Crystal	Symmetry	Case	Method	Result
AgCuAl2Te4	I-42m	Cu vacancy, in the growth that favours it most	r²SCAN+rVV10 with HSE06 band edges	formation energy in the 0 charge state with the Fermi level at the valence band maximum 0.36 eV; formation energy in the -1 charge state with the Fermi level at the valence band maximum 0.43 eV
SrLaAsSe	R3m, #160	As$_\text{Se}$, at the defect's most favorable μ limit	r²SCAN+rVV10 with HSE06 band edges	formation energy in the 0 charge state with the Fermi level at the valence band maximum 0.60 eV; formation energy in the -1 charge state with the Fermi level at the valence band maximum 0.63 eV
RuAsP	Pmn2$_{1}$, #31	Si$_\text{P}$, at the defect's most favorable μ limit	r²SCAN with HSE06 band edges	formation energy in the 0 charge state with the Fermi level at the valence band maximum 1.37 eV; formation energy in the -1 charge state with the Fermi level at the valence band maximum 1.38 eV
GaAl7O12	R-3	Si on Ga's site, in the growth that favours it most	r²SCAN with HSE06 band edges	formation energy in the +1 charge state with the Fermi level at the valence band maximum -2.90 eV; formation energy in the -1 charge state with the Fermi level at the valence band maximum 10.30 eV